Simulation summary

DFT-r2SCAN predicts that NaMg₃(CO₃)₄ (R32, #155) has an E_hull of 36 meV per atom, an energy of cohesion of 5.55 eV/atom, a N(EF) of 0.33 per eV per atom, an unrenormalized Sommerfeld coefficient γ0 of 15.8 mJ/(mol K²) and a D_calc of 2.73 g/cm^3. r2SCAN+rVV10 gives NiSeS (P3m1, #156) an E_hull of 63 meV per atom, an energy of cohesion of 3.90 eV/atom, a N(EF) of 0.42 per eV per atom, an unrenormalized Sommerfeld coefficient γ0 of 2.97 mJ/(mol K²) and a D_calc of 5.63 g/cm^3. DFT-r2SCAN predicts that LiMn3S6 (C2/m) has an E_hull of 16 meV per atom, an energy of cohesion of 3.82 eV/atom, a N(EF) of 0.04 per eV per atom, an unrenormalized Sommerfeld coefficient γ0 of 0.9 mJ/(mol K²) and a D_calc of 3.21 g/cm^3. DFT-r2SCAN predicts that La₃Pd₇Ge₂ (I4/mmm, #139) has an E_hull of 97 meV per atom, an energy of cohesion of 4.82 eV/atom, a N(EF) of 0.54 per eV per atom, an unrenormalized Sommerfeld coefficient γ0 of 15.2 mJ/(mol K²) and a D_calc of 8.95 g/cm^3. DFT-r2SCAN predicts that TiAuAl (P6₃/mmc, #194) has an E_hull of 0.0 meV per atom, an energy of cohesion of 4.46 eV/atom, a N(EF) of 0.57 per eV per atom, an unrenormalized Sommerfeld coefficient γ0 of 4.05 mJ/(mol K²), a D_calc of 9.19 g/cm^3 and a SOC-corrected formation energy of -0.589 eV/atom. DFT-r2SCAN gives Sr₅Pt₂In (I4/mcm, #140) an E_hull of 0.0 meV per atom, an energy of cohesion of 3.55 eV/atom, a N(EF) of 0.33 per eV per atom, an unrenormalized Sommerfeld coefficient γ0 of 6.24 mJ/(mol K²), a D_calc of 5.93 g/cm^3 and a SOC-corrected formation energy of -0.680 eV/atom. DFT-r2SCAN gives SrPd₂GaAl (P4/nmm, #129) an E_hull of 43 meV per atom, an energy of cohesion of 4.04 eV/atom, a N(EF) of 0.46 per eV per atom, an unrenormalized Sommerfeld coefficient γ0 of 5.35 mJ/(mol K²) and a D_calc of 6.59 g/cm^3. DFT-r2SCAN gives YPa₄S₅ (I4/m, #87) an E_hull of 6 meV per atom, an energy of cohesion of 6.27 eV/atom, a N(EF) of 1.38 per eV per atom, an unrenormalized Sommerfeld coefficient γ0 of 32.4 mJ/(mol K²), a D_calc of 9.32 g/cm^3 and a SOC-corrected formation energy of -1.852 eV/atom. DFT-r2SCAN gives Ca₄Zn₃Sn (R3̄m, #166) an E_hull of 97 meV per atom, an energy of cohesion of 2.37 eV/atom, a N(EF) of 0.61 per eV per atom, an unrenormalized Sommerfeld coefficient γ0 of 11.60 mJ/(mol K²), a D_calc of 3.88 g/cm^3 and a SOC-corrected formation energy of -0.373 eV/atom. DFT-r2SCAN gives Y2Rh2Zn15 (R-3m) an E_hull of 30 meV per atom, an energy of cohesion of 2.52 eV/atom, a N(EF) of 0.27 per eV per atom, an unrenormalized Sommerfeld coefficient γ0 of 12.3 mJ/(mol K²) and a D_calc of 7.76 g/cm^3. DFT-r2SCAN predicts that Ca₂Rh₄Sn₃Sb (P4̄m2, #115) has an E_hull of 33 meV per atom, an energy of cohesion of 4.49 eV/atom, a N(EF) of 0.46 per eV per atom, an unrenormalized Sommerfeld coefficient γ0 of 10.9 mJ/(mol K²), a D_calc of 7.54 g/cm^3 and a SOC-corrected formation energy of -0.664 eV/atom. DFT-r2SCAN gives UNiGe (Pnma, #62) an E_hull of 0.0 meV per atom, an energy of cohesion of 5.19 eV/atom, a N(EF) of 0.67 per eV per atom, an unrenormalized Sommerfeld coefficient γ0 of 4.74 mJ/(mol K²), a D_calc of 11.41 g/cm^3 and a SOC-corrected formation energy of -0.531 eV/atom. DFT-r2SCAN predicts that TiNb₃Mo₄ (Pmmm, #47) has an E_hull of 27 meV per atom, an energy of cohesion of 5.91 eV/atom, a N(EF) of 0.88 per eV per atom, an unrenormalized Sommerfeld coefficient γ0 of 16.64 mJ/(mol K²) and a D_calc of 8.98 g/cm^3. DFT-r2SCAN gives Y₂MgPt₄Al₃ (P4̄m2, #115) an E_hull of 45 meV per atom, an energy of cohesion of 5.47 eV/atom, a N(EF) of 0.47 per eV per atom, an unrenormalized Sommerfeld coefficient γ0 of 11.1 mJ/(mol K²), a D_calc of 9.53 g/cm^3 and a SOC-corrected formation energy of -1.114 eV/atom. r2SCAN+rVV10 gives KMnTe₂ (I4̄m2, #119) an E_hull of 125 meV per atom, an energy of cohesion of 3.07 eV/atom, a N(EF) of 0.37 per eV per atom, an unrenormalized Sommerfeld coefficient γ0 of 3.52 mJ/(mol K²), a D_calc of 4.43 g/cm^3 and a SOC-corrected formation energy of -0.719 eV/atom. r2SCAN+rVV10 predicts that In₂Sn₂S₃ (C2/c, #15) has an E_hull of 131 meV per atom, an energy of cohesion of 3.50 eV/atom, a N(EF) of 0.03 per eV per atom, an unrenormalized Sommerfeld coefficient γ0 of 0.49 mJ/(mol K²), a D_calc of 5.35 g/cm^3 and a SOC-corrected formation energy of -0.429 eV/atom.